{"formula": "cubic O4Ru", "xc": "r²SCAN+rVV10 shifted to the HSE06 gap", "lowest photon energy with direct absorption coefficient α_dir ≥ 10 μm⁻¹ [eV]": 3.75, "direct optical absorption coefficient α at λ = 589 nm [per μm]": 0.00, "ideal solar cell efficiency η (thickness L = 0.5 μm, direct absorption) [%]": 0.8}
{"formula": "Be2S3Zn", "sg": "Fdd2, no. 43", "xc": "DFT (r2SCAN)", "splitting of the top two valence bands [eV]": 0.00}
{"formula": "Al3AuCo2", "sg": "P4/mmm, no. 123", "xc": "DFT (r2SCAN)", "plasma frequency [eV]": 5.83, "rms electron group velocity at EF [×10⁵ m/s]": 8.20, "ρλ [×10⁻¹⁶ Ω m²]": 12.7, "minimum plasma frequency [eV]": 4.87, "ωp,max [eV]": 6.26, "resistivity–mean free path product along the best axis [×10⁻¹⁶ Ω m²]": 11.1}
{"formula": "γ-CMo", "sg": "P-6m2, no. 187", "case": "under biaxial strain of +2% in the (10-10) plane", "xc": "hybrid DFT (HSE06)", "softest optical mode frequency at q = 0 (negative if unstable) [cm-1]": 471.1}
{"formula": "MgHf2Ag", "sg": "P4mm", "xc": "DFT (r2SCAN)", "calculated electronic band gap [eV]": 0.00}
{"formula": "BiO6VZn2", "sg": "P-1, no. 2", "xc": "DFT (r2SCAN)", "avg. on-site spring constant k of Bi [N/m]": 225, "avg. on-site spring constant k of Zn [N/m]": 154, "avg. on-site spring constant k of V [N/m]": 774, "avg. on-site spring constant k of O [N/m]": 214}
{"formula": "Ir3La(01-15) surface", "sg": "R-3m, no. 166", "xc": "DFT (r2SCAN)", "E_vac − EF [eV]": 3.79}
{"formula": "Cs2I6Sn double perovskite", "xc": "hybrid DFT (HSE06)", "high-frequency dielectric constant": 4.31, "refractive index": 2.08, "n_max − n_min": 0.000, "normal-incidence reflectivity from ε∞": 0.122, "electronic part of the polarisability (αel) [Å³ per formula unit]": 49.0}
{"formula": "Ga3Lu2O9Sc", "sg": "P6_3cm, no. 185", "xc": "DFT (r2SCAN)", "shear modulus μ [GPa]": 89, "elastic modulus (E) [GPa]": 231}
{"formula": "alpha-LiO6PU", "xc": "DFT (r2SCAN)", "elastic stiffness constant C45 [GPa]": 2.8, "elastic stiffness constant C46 [GPa]": -3.8, "elastic stiffness constant C56 [GPa]": -1.9}
{"formula": "F2NpO4P", "sg": "Pmmn, no. 59", "xc": "r²SCAN+rVV10", "Np 6d PDOS per atom integrated over occupied states": 1.4, "normalized first moment of the occupied Np 6d projected density of states about the VBM [eV]": -4.98, "Np 5f PDOS per atom integrated over occupied states": 3.5, "normalized first moment of the occupied Np 5f projected density of states about the VBM [eV]": -2.05, "P 3p PDOS per atom integrated over occupied states": 1.0, "normalized first moment of the occupied P 3p projected density of states about the VBM [eV]": -6.06}
{"formula": "Co3NiPt12", "sg": "P4/mmm", "xc": "DFT (r2SCAN)", "DOS at the Fermi level (SOC included) [per eV per atom]": 1.00, "E_coh with spin-orbit coupling [eV atom⁻¹]": 5.12}